Calculated properties

At the r²SCAN level, Ca9In2O12 [P1] shows a ρ_calc of 4.05 g cm⁻³ and a cohesive energy (E_coh) of 5.38 eV per atom.
According to r²SCAN, the (101) surface plane of Ca₅InAl₂ [I4/mcm] (terminated by Ca over In and, on the other side, terminated by Al over Ca and Ca) has a mean specific surface energy of 0.75 J m⁻² and an isotropic part of the mean tensile surface stress of 0.0 N/m.
According to HSE06 + SOC, electron carriers in ZnBeSe₂ [P-4m2] has a (PF/τ)_max (300 K) of 10 ×10¹⁰ W/(m K² s), a (PF/τ)_max (600 K) of 32 ×10¹⁰ W/(m K² s) and a (PF/τ)_max (900 K) of 70 ×10¹⁰ W/(m K² s).
According to r²SCAN, Mn₂Rh₅SiB₂ [P4/mbm] has a formation energy from the elements of -0.66 eV per atom.
According to r2SCAN+rVV10, SrCaPb₂Cl₈ [P2/m] has a theoretical E_g^dir (with SOC) of 3.31 eV.
At the r2SCAN+rVV10 with HSE06 band edges level, the germanium(100)/lithium chloride (100) interface shows a VBM of Ge relative to LiCl of 3.53 eV and a CBM of Ge relative to LiCl of -3.70 eV.
According to r2SCAN+rVV10, C4H10Cl2CuN2O4 [C2/c] has an electron DOS effective mass of 24 m₀, a conduction band effective density of states N_c at 300 K of 2.9e+21 cm⁻³, a spacing of the two lowest conduction bands in the spin channel of the CBM of 0.00 eV, an effective mass (holes) of 6.8 m₀, a m*_DOS,h of 5.1 m₀ and a hole effective density of states (Nv) at 300 K of 2.9e+20 cm⁻³.
At the r²SCAN level, Sr2Pd6CuGe [C2/m] shows an interband ε_2 at 0.5 eV of 33, an interband ε_2 at 0.75 eV of 19, an interband ε_2 at 1 eV of 18, an interband ε_2 at 1.25 eV of 19, an interband ε_2 at 1.5 eV of 20 and an interband ε_2 at 2 eV of 20.